Computed values

formula; symmetry; theory; result
AgGaSc; C2/m; r²SCAN; "convex hull distance ΔE_hull 38 meV atom⁻¹; cohesive energy of the solid 3.68 eV atom⁻¹; total density of states (TDOS) at EF 0.45 per eV per atom; γ_bare 3.15 mJ/(mol K²); ρ_calc 6.63 g/cc"
LaNNi2Sn; Cmcm; r²SCAN; "convex hull distance ΔE_hull 94 meV atom⁻¹; cohesive energy of the solid 4.90 eV atom⁻¹; total density of states (TDOS) at EF 0.55 per eV per atom; γ_bare 6.50 mJ/(mol K²); ρ_calc 7.90 g/cc; formation enthalpy with spin-orbit coupling -0.641 eV atom⁻¹"
ErCu2Si2; I4/mmm; r²SCAN; "convex hull distance ΔE_hull 0.0 meV atom⁻¹; total density of states (TDOS) at EF 0.22 per eV per atom; γ_bare 2.55 mJ/(mol K²); ρ_calc 7.62 g/cc"
CLa6Si2; P2_1/c; r²SCAN; "convex hull distance ΔE_hull 8 meV atom⁻¹; cohesive energy of the solid 4.97 eV atom⁻¹; total density of states (TDOS) at EF 0.58 per eV per atom; γ_bare 12.33 mJ/(mol K²); ρ_calc 5.51 g/cc"
Ga2Ge2Mg; P-3m1; r²SCAN; "convex hull distance ΔE_hull 78 meV atom⁻¹; cohesive energy of the solid 3.06 eV atom⁻¹; total density of states (TDOS) at EF 0.24 per eV per atom; γ_bare 2.90 mJ/(mol K²); ρ_calc 5.12 g/cc"
AsIn2Te; R-3m; a learned potential, harmonic, on a structure that the potential relaxed and DFT didn't; "edge ratio ν_high/ν_low of the lowest-lying vibrational band gap predicted by an ML potential (1 for a gapless spectrum) 1; ZPE (MLIP) 18.7 meV atom⁻¹; vibrational entropy at 298 K by a learned potential 180.0 J/(mol K)"
Ti2AlO; P63/mmc; r²SCAN; "convex hull distance ΔE_hull 64 meV atom⁻¹; cohesive energy of the solid 5.55 eV atom⁻¹; total density of states (TDOS) at EF 0.60 per eV per atom; γ_bare 5.64 mJ/(mol K²); ρ_calc 4.50 g/cc"
AlNiRhSc; F-43m; r²SCAN; "convex hull distance ΔE_hull 50 meV atom⁻¹; cohesive energy of the solid 5.27 eV atom⁻¹; total density of states (TDOS) at EF 0.67 per eV per atom; γ_bare 6.32 mJ/(mol K²); ρ_calc 6.79 g/cc"
CuSn with Ag on 3 of 10 Cu sites and In on 5 of 10 Sn sites; -; r²SCAN; "volume change on formation from the elements -1.62 %; formation enthalpy ΔHf -0.0112 eV/atom; energy with respect to the most stable combination of other phases 0.037 eV/atom"
AlGaSe3; Cc; r2SCAN+rVV10; "S_vib(50 K) 22.0 J/(mol K); S_vib(100 K) 60.5 J/(mol K); S_vib(200 K) 123.5 J/(mol K); S_vib(298 K) 167.5 J/(mol K); S_vib(600 K) 250.5 J/(mol K); S_vib(1000 K) 313.5 J/(mol K)"
Hf4BN3; Pm-3m; a learned potential, harmonic, at constant volume, without any electrons' part, on a structure that the potential relaxed and DFT didn't; harmonic heat capacity at 298 K by a learned potential 154.4 J/(mol K)
CuGaSe4Zn2; R3m; r²SCAN; "heat capacity at constant volume (50 K) 76.0 J/(mol K); heat capacity at constant volume (100 K) 139.2 J/(mol K); heat capacity at constant volume (200 K) 180.0 J/(mol K); heat capacity at constant volume (298 K) 190.4 J/(mol K); heat capacity at constant volume (600 K) 196.8 J/(mol K); heat capacity at constant volume (1000 K) 198.4 J/(mol K)"